We ran PBEsol on C substituting for O in geikielite (MgTiO3) (R-3) (1 in 24) and found that its net spin moment of the cell is 2 μB and its largest spin moment on one atom is 0.990 μB.
We ran r2SCAN on MnRhTiSe4 (Cm, No. 8) and found that its elastic constant (C44) is 38.4 GPa, its elastic constant (C55) is 29.6 GPa, its elastic constant (C66) is 22.5 GPa, its elastic constant (C15) is -2.5 GPa, its elastic constant (C25) is -1.4 GPa and its elastic constant (C35) is -1.1 GPa.
When Ti2Ni3 (C2/m) is calculated with r2SCAN, the mean distance from the Ni site to its 12 nearest neighbours is 2.603 Å.
When Sn2S2SeTe (P21/m, No. 11) is calculated with optB88-vdW, the density of states within about 0.4 eV of the Fermi level is 0.195 states/eV per atom.
We ran r2SCAN on Pt2Au2ZrO5 (P-3m1) and found that its volume is 14.3 Å³ per atom.
We ran r2SCAN on CrMn3As4 (P2/m, No. 10) and found that its nearest neighbours (Cr–As) is 2.57 Å and its nearest neighbours (Mn–As) is 2.58 Å.
We ran r2SCAN+rVV10 with HSE06 band edges on R-3m GaGeTe (0001) on P-3c1 Mg4Nb2O9 (0001) and found that its valence offset (film less substrate) is 2.30 eV and its conduction offset (film less substrate) is -2.14 eV.
We ran DD-RSH-CAM on Mg on the Al site in aluminum tantalate (AlTaO4) (C2/m, No. 12) and found that its transition level above valence band (+1/0) is 1.50 eV, its transition level below conduction band (+1/0) is 5.97 eV, its transition level above valence band (0/-1) is 2.05 eV and its transition level below conduction band (0/-1) is 5.42 eV.
When rubidium hexafluorozirconate (Rb2ZrF6) (P-3m1, No. 164) is calculated with r2SCAN, the elastic constant (C11) is 50.3 GPa, the elastic constant (C12) is 20.0 GPa, the elastic constant (C13) is 18.5 GPa, the elastic constant (C33) is 40.3 GPa, the elastic constant (C44) is 16.1 GPa and the elastic constant (C14) is -1.9 GPa.
When Ti5Mn4Cu (P4/mmm) is calculated with r2SCAN, the log moment slope with log volume is 6.90 and the hydrostatic bulk modulus is 102 GPa.
We ran r2SCAN on Ni2BiAs (Pbcm, No. 57) and found that its wavelength (dip in reflectance) is 450 nm and its reflectance (dip in reflectance) is 48 %.
When monoclinic aluminum niobate (C2/m, No. 12) (+1% biaxial strain parallel to (001)) is calculated with revPBE0, the calculated smallest direct gap is 6.156 eV.